Computed values

Task: estimate the HSE06@PBE result for calcium hexafluorosilicate (CaSiF6) (Fm-3m, cubic).
Answer: theoretical lowest direct bandgap 9.711 eV

Task: estimate the DFT (PBEsol) result for Ir15Li2Mo3 (R-3m, rhombohedral).
Answer: V/N 13.9 Å^3/atom